DFT results

At the r²SCAN level, V2GaSn2 (Cmce) shows an average interband ε₂ between 800 and 2500 nm of 34.
At the r²SCAN level, MgPd4Sb2 (#123) shows an average interband ε₂ between 800 and 2500 nm of 13.
At the r²SCAN level, Y3Pd7P4 (#12) shows an average interband ε₂ between 800 and 2500 nm of 26.
At the r²SCAN level, La6Ru2Ag (#12) shows an average interband ε₂ between 800 and 2500 nm of 46.
According to r²SCAN, Ti3Rh4Zn (#123) has an average interband ε₂ between 800 and 2500 nm of 28.
According to r²SCAN, NbV3Cr4 (#123) has an average interband ε₂ between 800 and 2500 nm of 17.
At the r²SCAN level, La2Au4SnGe3 (P-4m2) shows an average interband ε₂ between 800 and 2500 nm of 27.
At the r²SCAN level, BaCaCuGe3 (#69) shows an average interband ε₂ between 800 and 2500 nm of 14.
At the r²SCAN level, Nb3Ir2Pt (#123) shows an average interband ε₂ between 800 and 2500 nm of 25.
According to r²SCAN, Dy2OsB6 (#55) has an average interband ε₂ between 800 and 2500 nm of 12.
At the r²SCAN level, ordered Hf0.5Zr0.5 (#187) shows an average interband ε₂ between 800 and 2500 nm of 37.
According to r²SCAN, FeRh4Zn2Ge (#123) has an average interband ε₂ between 800 and 2500 nm of 25.